Simulation summary

Compound & Space group & System & experiment & Theory & Remark & Result \\
\hline
tetragonal Hg$_{2}$SiSe$_{4}$ & I$\bar{4}$2m & - & - & r2SCAN & - & electronic part of the relative permittivity at the r²SCAN level 7.93 \\
orthorhombic BeZn$_{5}$P$_{4}$ & Pmmn & - & - & r2SCAN & - & formation energy from the elements -0.27 eV/atom \\
monoclinic Mg$_{2}$Pd$_{2}$Al$_{3}$ & C2/m & - & - & r2SCAN & metallic, and in good metals electrons carry most of the heat & ratio of bulk to shear moduli (K/G) 1.79; longitudinal elastic wave velocity (v$_{l}$) 5.85 km/s; transverse wave speed c$_{T}$ 3.31 km/s; average sound velocity 3.68 km/s; Θ$_{D}$ 425 K; κ$_{min}$ 1.0 W/(m·K) \\
BaSe2 & C2/c & F on Se's site & - & HSE06 & - & (1+/0) thermodynamic transition level above the valence band edge 0.45 eV; donor ionization energy (1+/0) 1.19 eV; acceptor ionization energy (0/1-) 0.61 eV; (0/1-) thermodynamic transition level below the conduction band edge 1.03 eV \\
half-Heusler HfRhBi & - & Rh 3d5/2 XPS peak & - & HSE06 & - & core-level-to-VBM binding energy difference 305.42 eV \\
cubic Hf$_{3}$VPd$_{4}$Sn$_{4}$ & P$\bar{4}$3m & double counting: fixed, bands: r2scan, kelvin: 600 & - & r2SCAN+DMFT at 600 K with a fixed double counting, paramagnetic & - & E$_{g}$ (DMFT, paramagnetic) 0.0 eV; largest screened local moment along one axis from paramagnetic DMFT 1.65 μB; max. local √⟨m_z²⟩ (DMFT) 2.45 μB \\
zircon-type PrVO$_{4}$ & - & at a temperature of 600 K & - & r2SCAN & - & upper cut-off frequency enclosing 50% of the integrated spectral thermal conductivity κ(ω) for 100 nm grains 70 cm⁻¹; upper cut-off frequency enclosing 90% of the integrated spectral thermal conductivity κ(ω) for 100 nm grains 257 cm⁻¹ \\
Ba2TiRuO6 & Fm-3m & - & - & r2SCAN & - & μ_Ti -0.09 μB; μ_Ru 1.13 μB; μ_O 0.10 μB \\
orthorhombic NiGe & Pnma & uniaxial strain ε = -3% along [010] & - & r2SCAN+rVV10 & - & density of states within about 0.2 eV of the Fermi energy 0.302 states/eV per atom; stress along the uniaxial loading direction (positive for tension) -2.276 GPa \\
sulvanite Cu$_{3}$VS$_{4}$ & P$\bar{4}$3m & sulfur-site vacancy (v$_{S}$), growth conditions most conducive to defect formation & - & r2SCAN with HSE06 band edges & further charges may be stable & formation energy in the +1 charge state with the Fermi level at the valence band maximum 1.70 eV; formation energy in the 0 charge state with the Fermi level at the valence band maximum 2.62 eV \\
tetragonal MoMnNi$_{2}$ & I4/mmm & - & - & MACE-MPA-0 (machine-learned potential) & - & second-order elastic constant C$_{44}$ 124.0 GPa; VRH Poisson's ratio 0.286; speed of sound (longitudinal, polycrystalline) 5.791 km/s; polycrystalline shear wave velocity 3.172 km/s; elastic-constant Debye temperature T$_{D}$ 456.8 K \\
HgPt5Pd2 & I4/mmm & - & - & PBEsol & - & cell volume per atom 15.4 Å3/atom \\
trigonal Cs$_{3}$Na$_{2}$ScF$_{9}$ & P$\bar{3}$m1 & - & - & HSE06 & - & theoretical band gap 0.00 eV \\
monoclinic ordered Cd$_{0.75}$Zn$_{0.25}$Se$_{0.75}$Te$_{0.25}$ & Cm & uniaxial [100] strain of +1.5%, laterally clamped & - & HSE06 & - & mean nearest-neighbor separation 2.611 Å; smallest first-neighbour distance of tellurium 2.659 Å; first-shell Te bond distance (max.) 2.825 Å \\
orthorhombic Cs$_{3}$Pb$_{2}$I$_{3}$Cl$_{4}$ & Immm & - & - & r2SCAN+rVV10 & - & cell volume per atom 43.7 Å3/atom \\
tetragonal CuGa$_{2}$O$_{4}$ & I4$_{1}$/amd & - & - & r2SCAN+U & - & cell volume per atom 10.2 Å3/atom \\
TlNb3VCl11 & Pnma & - & - & r2SCAN+U & - & average Bader charge of Tl 0.81 e; average Bader charge of Nb 1.62 e; average Bader charge of V 1.44 e; average Bader charge of Cl -0.65 e \\
Mg2Rh2Ge & P4/mbm & - & - & r2SCAN & - & Rh-4d N(E$_{F}$) per eV per Rh atom 0.59; Ge-4s N(E$_{F}$) per eV per Ge atom 0.071; Ge-4p N(E$_{F}$) per eV per Ge atom 0.48 \\
tetragonal BaLa$_{2}$Cu$_{2}$ZnSb$_{4}$ & I$\bar{4}$2d & - & - & r2SCAN+rVV10 & - & ρ$_{calc}$ 7.18 g/cm^3; crystal binding energy relative to isolated atoms 4.03 eV/atom \\
TeO$_{2}$(110)/Bi$_{2}$Te$_{3}$(0001) junction & - & - & - & r2SCAN+rVV10 with HSE06 band edges & - & E$_{v}$(film) - E$_{v}$(substrate) -0.603 eV; E$_{c}$(film) - E$_{c}$(substrate) 3.26 eV \\
hexagonal NiS & P6$_{3}$/m & - & NiS (NiAs type, P63/mmc): bulk modulus = 156 GPa (diamond-anvil powder XRD); NiS (phase not stated): density = 5.4 g/cm³ & r2SCAN & - & shear modulus G 27.7 GPa; E-modulus 75.2 GPa; Poisson's ratio σ 0.36; ρ$_{calc}$ 4.14 g/cm^3; hydrostatic bulk modulus 85.7 GPa; universal elastic anisotropy index 0.18 \\
MgS & R3m & interstitial Li & - & r2SCAN with HSE06 band edges & - & (1+/0) thermodynamic transition level above the valence band edge 4.43 eV; donor ionization energy (1+/0) 0.10 eV \\
orthorhombic ordered Sc$_{0.5}$Ga$_{0.5}$N & Pmn2$_{1}$ & - & - & PBEsol & - & lowest zone-center optical phonon frequency (negative if imaginary) 131.3 cm⁻¹; average κ$_{L}$ at 300 K 46.44 W/(m·K); Tr(κ$_{L}$)/3 at 300 K with zero isotopic mass variance 47.84 W/(m·K) \\
BaSnO3/SrHf0.75Sn0.25O3 on Ba0.5Pb0.5SnO3(001) & - & - & - & a dielectric-dependent hybrid + SOC & - & E$_{v}$(first layer) - E$_{v}$(second layer) 0.0404 eV; theoretical band gap E$_{g}$ of the first layer 3.18 eV; theoretical band gap E$_{g}$ of the second layer 6.57 eV \\